gadolinium chromium carbide Gd2Cr2C3 (C2/m) | r2SCAN | (ρλ)_max (worst transport axis) 51.5 ×10⁻¹⁶ Ω m²